Simulation summary

Crystal & Symmetry & Method & Result \\
\hline
scandium indium nitride Sc₄In₃N₇ & R-3m & DFT (PBEsol) & cell volume V (hexagonal axes) 493.0 Å³; number of atoms in the cell 42 \\
Zn2Al3 & P-3m1 & PET-OMAD-S (machine-learned potential) & volume of the conventional unit cell 85.45 Å³; number of formula units Z 1 \\
face-centered cubic Ag & - & AM05 & volume of the conventional unit cell (4 atoms) 66.58 Å³ \\
calcium magnesium oxide Ca₄MgO₅ & R-3m & DFT (r2SCAN) & volume of the conventional unit cell (hexagonal axes, 30 atoms) 384.9 Å³ \\
As & P-3m1 & r2SCAN+rVV10 & conventional cell volume (5 atoms) 99.85 Å³ \\
tantalum vanadium oxide TaVO₅ & P2₁/m & PET-OMAD-S+D3(BJ) (machine-learned potential) & unit cell volume (Z = 2) 159.2 Å³ \\
nickel germanide NiGe₄ & R-3m & DFT (r2SCAN) & volume of the unit cell (hexagonal axes) 572.4 Å³; number of formula units Z 6; volume per atom 19.08 Å³ \\
KGaGeSe3S & P1 & DFT (PBEsol) & unit cell volume (Z = 1) 198.0 Å³ \\
Ni-Pt compound NiPt₂ & P-3m1 & r2SCAN+rVV10 & unit cell volume 41.88 Å³; number of formula units Z 1 \\
GeC & P42/mnm & DFT (PBEsol) & conventional cell volume 99.91 Å³; number of formula units Z 4 \\
barium strontium iridium oxide BaSr₂IrO₅ & Immm & DFT (r2SCAN) & volume of the conventional unit cell 273.4 Å³; number of formula units Z 2 \\
lithium tin fluoride Li₂SnF₆ & P-31m & PET-OMat-S+D3(BJ) (machine-learned potential) & unit-cell volume 98.49 Å³; number of atoms in the cell 9 \\
calcium lead tin telluride CaPbSn₂Te₄ & P2/m & DFT (PBEsol) & volume of the conventional unit cell (8 atoms) 256.0 Å³ \\
HgTe & F-43m & DFT (r2SCAN) & cell volume V 284.0 Å³; number of formula units Z 4 \\
tungsten molybdenum sulfide WMoS₄ & P-3m1 & rev-vdW-DF2 & conventional cell volume 214.9 Å³; number of atoms in the cell 12 \\
ZnB₂O₄ & R-3 & DFT (r2SCAN) & cell volume V (hexagonal axes, 126 atoms) 1061 Å³ \\
CsKPdC2 & P3m1 & sX-LDA & volume of the unit cell (Z = 1) 126.3 Å³ \\
V-Mn-Co compound VMnCo₆ & Amm2 & DFT (r2SCAN) & unit cell volume (Z = 2) 163.8 Å³; volume per atom 10.24 Å³ \\
CdZnSSe & P3m1 & vdW-DF-cx & volume of the unit cell 94.26 Å³; number of atoms in the cell 4 \\
TaHS & P-3m1 & r2SCAN+rVV10 & cell volume (Z = 2) 81.06 Å³; volume per atom 13.51 Å³ \\
tin niobium oxide Sn₂Nb₂O₇ & Cc & SCAN & unit-cell volume (Z = 4) 617.8 Å³ \\
Zn₄Si₂O₇(OH)₂·H₂O & Imm2 & DFT (r2SCAN) & conventional cell volume (Z = 2) 459.6 Å³ \\
bismuth copper silver oxide Bi₂CuAgO₄ & P-6m2 & DFT (LDA) & volume of the conventional unit cell (Z = 1) 140.0 Å³ \\
zinc-blende ZnSe & F-43m & optB88-vdW & cell volume 187.5 Å³; number of atoms in the cell 8 \\